Simulation summary

We ran r2SCAN+rVV10 on spinel Sc2MgTe4 and found that its shear modulus is 16.3 GPa, its Young's modulus is 44.0 GPa, its Poisson ratio is 0.35, its density is 4.74 g/cm³, its hydrostatic bulk modulus is 49.0 GPa and its universal anisotropy index is 0.82. When La3MnInS7 (space group P63) is calculated with DFT-r2SCAN, the shear modulus is 28.0 GPa, the Young's modulus is 71.5 GPa, the Poisson ratio is 0.28, the density is 4.69 g/cm³, the hydrostatic bulk modulus is 53.0 GPa and the universal anisotropy index is 0.47. When TaCa2N3 (space group Cmc21, no. 36) is calculated with DFT-r2SCAN, the shear modulus is 67.0 GPa, the Young's modulus is 170 GPa, the Poisson ratio is 0.27, the density is 5.89 g/cm³, the hydrostatic bulk modulus is 120 GPa and the universal anisotropy index is 0.75. We ran DFT-r2SCAN on TaScO4 (space group C2/c, no. 15) and found that its shear modulus is 69.3 GPa, its Young's modulus is 183 GPa, its Poisson ratio is 0.32, its density is 7.29 g/cm³, its hydrostatic bulk modulus is 163 GPa and its universal anisotropy index is 1.4. When Mg2CaSr2 (space group P4/mbm, no. 127) is calculated with DFT-r2SCAN, the shear modulus is 8.6 GPa, the Young's modulus is 22.6 GPa, the Poisson ratio is 0.31, the density is 2.16 g/cm³, the hydrostatic bulk modulus is 19.8 GPa and the universal anisotropy index is 3.2. We ran DFT-PBEsol on Sc6SeS4 (space group C2/m, no. 12) and found that its shear modulus is 50 GPa and its Young's modulus is 127 GPa. We ran DFT-r2SCAN on Mo7Ti (space group P4/mmm, no. 123) and found that its shear modulus is 109 GPa and its Young's modulus is 285 GPa. We ran DFT-r2SCAN on HfCrAs2 (space group P-3m1) and found that its shear modulus is 71.2 GPa, its Young's modulus is 174 GPa, its Poisson ratio is 0.23, its density is 8.54 g/cm³, its hydrostatic bulk modulus is 106 GPa and its universal anisotropy index is 0.47.